Simulation summary

At the r2SCAN level, AuCr4S8 in F-43m shows a zz component of the Au electric-field-gradient tensor in its principal axis system of 0.00 ×10²¹ V/m², a zz component of the Cr electric-field-gradient tensor in its principal axis system of 0.29 ×10²¹ V/m², a Cr-site field-gradient asymmetry parameter of 0.00, an unsigned quadrupole coupling constant (QCC) of Cr of 1.05 MHz and a highest ν_NQR(Cr) of 0.527 MHz.

At the r2SCAN level, orthorhombic La1 Ni2 Y1 in Pmc2_1 shows a n(Ni 3d) per atom summed over filled states of 8.9 and an occupied Ni 3d band center relative to the Fermi level of -1.77 eV.

At the r2SCAN level, Rb2MgSiTe4 in I-42m shows a lowest optical phonon frequency at Γ (imaginary shown as negative) of 48.50 1/cm.

At the r2SCAN level, NiSn2 in P-1 shows an interband ε2 at 0.5 eV of 78, an interband ε2 at 0.75 eV of 57, an interband ε2 at 1 eV of 44, an interband ε2 at 1.25 eV of 40, an interband ε2 at 1.5 eV of 35 and an interband ε2 at 2 eV of 22.